crystal, symmetry, system, functional, remark, result, expt.
SrMgZn₄, F4̄3m, -, DFT-r2SCAN, -, energy above hull 92 meV/atom; cohesive energy 1.70 eV/atom; states at Fermi level 0.38 per eV per atom; unenhanced Sommerfeld coefficient 5.40 mJ/(mol K²); density 5.35 g/cm³, -
K₂Cu₂ThS₄, C2/m, -, DFT-r2SCAN, -, vibrational entropy (50 K) 39.6 J/(mol K); vibrational entropy (100 K) 117.0 J/(mol K); vibrational entropy (200 K) 238.5 J/(mol K); vibrational entropy (298 K) 320.4 J/(mol K); vibrational entropy (600 K) 472.5 J/(mol K); vibrational entropy (1000 K) 586.8 J/(mol K), -
LiPrGe, P6̄2m, -, DFT-r2SCAN, -, energy above hull 0.0 meV/atom; states at Fermi level 0.02 per eV per atom; unenhanced Sommerfeld coefficient 0.15 mJ/(mol K²); density 5.32 g/cm³, -
ZrTi7Au2Ag2, I4mm, +0.75% biaxial strain in the (001) plane, PBEsol+DMFT, -, electronic heat capacity coefficient γ 15.82 mJ/(mol K²), -
A15 Nb3Sn, Pm-3n, -, "r2SCAN, harmonic", -, ratio of the lowest phonon gap's upper edge to its lower (1 if there is no gap) by r2SCAN 1; zero-point energy by r2SCAN 26.4 meV per atom; vibrational entropy at 298 K by r2SCAN 146.4 J/(mol K), -
In₃Se₄, R3̄m, -, "r2SCAN+rVV10, harmonic, at constant volume", -, harmonic heat capacity at 298 K by r2SCAN 168.7 J/(mol K), -
YMn₂AsN, Cmcm, -, DFT-r2SCAN, -, energy above hull 41 meV/atom; cohesive energy 4.63 eV/atom; states at Fermi level 0.40 per eV per atom; unenhanced Sommerfeld coefficient 4.75 mJ/(mol K²); density 6.35 g/cm³, -
MgNiO₂, P4/mmm, -, "r2SCAN+U, quasi-harmonic to first order, at constant pressure, with the electrons' part, if any", -, heat capacity at constant pressure at 300 K by r2SCAN+U 78.4 J/(mol K), -
Ti₃GeN, Cmcm, -, DFT-r2SCAN, -, energy above hull 0.0 meV/atom; cohesive energy 5.81 eV/atom; states at Fermi level 0.47 per eV per atom; unenhanced Sommerfeld coefficient 5.60 mJ/(mol K²); density 5.72 g/cm³, -
MoRu₃, Pmmn, -, DFT-r2SCAN, -, energy above hull 61 meV/atom; cohesive energy 6.12 eV/atom; states at Fermi level 0.87 per eV per atom; unenhanced Sommerfeld coefficient 8.24 mJ/(mol K²); density 11.81 g/cm³, -
Ba₂AuN, R3m, -, DFT-PBEsol, -, entropy at 298.15 K 187.04 J/(mol K), -
amorphous Sb₃₈Se₅₇S₅ (at.%), -, -, r2SCAN+rVV10, a learned potential made the glass, vibrational entropy at 300 K 5.33 k_B per atom; zero-point energy 22.5 meV/atom, -
Ca₅Cu₃, I4/mcm, -, DFT-r2SCAN, -, energy above hull 31 meV/atom; cohesive energy 2.82 eV/atom; states at Fermi level 0.58 per eV per atom; unenhanced Sommerfeld coefficient 10.88 mJ/(mol K²); density 3.01 g/cm³, -
Zr₂IrPt₃Si₄, P4̄m2, -, DFT-r2SCAN, -, energy above hull 40 meV/atom; cohesive energy 6.43 eV/atom; states at Fermi level 0.16 per eV per atom; unenhanced Sommerfeld coefficient 3.8 mJ/(mol K²); density 11.15 g/cm³; formation energy with spin-orbit coupling -1.005 eV/atom, -
MnFeCo₂, Imm2, -, DFT-r2SCAN, -, energy above hull 77 meV/atom; cohesive energy 4.48 eV/atom; states at Fermi level 0.39 per eV per atom; unenhanced Sommerfeld coefficient 3.68 mJ/(mol K²); density 8.06 g/cm³, -
InAl₂C, P6₃/mmc, -, DFT-r2SCAN, -, energy above hull 106 meV/atom; cohesive energy 4.32 eV/atom; states at Fermi level 0.12 per eV per atom; unenhanced Sommerfeld coefficient 1.12 mJ/(mol K²); density 5.08 g/cm³, -
CuAl, Pmma, -, DFT-r2SCAN, -, isochoric heat capacity (50 K) 9.6 J/(mol K); isochoric heat capacity (100 K) 26.2 J/(mol K); isochoric heat capacity (200 K) 40.8 J/(mol K); isochoric heat capacity (298 K) 45.4 J/(mol K); isochoric heat capacity (600 K) 48.6 J/(mol K); isochoric heat capacity (1000 K) 49.4 J/(mol K), CuAl (C2/m): heat capacity = 48.2 J/(mol K) (298 K)
TaVSn, Imma, -, PBEsol+DMFT, -, electronic heat capacity coefficient γ 7.020 mJ/(mol K²), -
Ba₂CaZn, P4/mmm, -, DFT-r2SCAN, -, energy above hull 34 meV/atom; cohesive energy 2.00 eV/atom; states at Fermi level 1.08 per eV per atom; unenhanced Sommerfeld coefficient 10.16 mJ/(mol K²); density 3.61 g/cm³, -
MnRh₅Al₄, P4/mmm, -, DFT-r2SCAN, -, energy above hull 11 meV/atom; cohesive energy 5.53 eV/atom; states at Fermi level 0.16 per eV per atom; unenhanced Sommerfeld coefficient 3.7 mJ/(mol K²); density 8.40 g/cm³, -
B19 WIr, Pmma, -, "r2SCAN, quasi-harmonic to first order, at constant pressure, with the electrons' part, if any", -, heat capacity at constant pressure at 300 K by r2SCAN 49.2 J/(mol K), -
YRuGa, P6̄m2, -, PBEsol+DMFT, -, electronic heat capacity coefficient γ 5.055 mJ/(mol K²), -
TiTa₂Al₂, P4/mbm, -, PBEsol+DMFT, -, electronic heat capacity coefficient γ 8.125 mJ/(mol K²), -
LaCuIn2, I4/mmm, -, DFT-r2SCAN, -, energy above hull 68 meV/atom; cohesive energy 3.59 eV/atom; states at Fermi level 0.49 per eV per atom; unenhanced Sommerfeld coefficient 4.60 mJ/(mol K²); density 7.54 g/cm³, -
CuGa2S4, P-3m1, -, PBEsol+DMFT, -, electronic heat capacity coefficient γ 6.629 mJ/(mol K²), -
VCo₂Pt, P4/mmm, -, PBEsol+DMFT, -, electronic heat capacity coefficient γ 17.268 mJ/(mol K²), -
CaZnSbF, P4/nmm, -, DFT-r2SCAN, -, isochoric heat capacity (50 K) 32.4 J/(mol K); isochoric heat capacity (100 K) 66.0 J/(mol K); isochoric heat capacity (200 K) 88.4 J/(mol K); isochoric heat capacity (298 K) 94.4 J/(mol K); isochoric heat capacity (600 K) 98.4 J/(mol K); isochoric heat capacity (1000 K) 99.2 J/(mol K), -
ZrGe, Cmcm, -, DFT-r2SCAN, -, lowest optical phonon at the zone centre (negative if imaginary) 102.5 cm⁻¹; mean linear thermal expansion coefficient at 300 K 9.834 10⁻⁶/K; mean Grüneisen parameter at 300 K 1.836; heat capacity at constant pressure at 300 K 48.08 J/(mol K); entropy at 298.15 K 62.96 J/(mol K), -
MnFeS3, P21/m, "(010) surface, 6.5 Å film", PBEsol+DMFT, -, electronic heat capacity coefficient γ 27.660 mJ/(mol K²), -
CoIn₃, Pnma, -, DFT-r2SCAN, -, energy above hull 65 meV/atom; cohesive energy 2.93 eV/atom; states at Fermi level 0.42 per eV per atom; unenhanced Sommerfeld coefficient 3.92 mJ/(mol K²); density 8.46 g/cm³, -
Am2TiO4, I4/mmm, -, r2SCAN+U, -, energy above hull 3 meV/atom; states at Fermi level 0.23 per eV per atom; unenhanced Sommerfeld coefficient 3.78 mJ/(mol K²); density 10.54 g/cm³; formation energy with spin-orbit coupling -3.200 eV/atom, -
amorphous Sn45Zn40W15 oxide, -, -, r2SCAN+rVV10, a learned potential made the glass, vibrational entropy at 300 K 2.56 k_B per atom; zero-point energy 66.8 meV/atom, -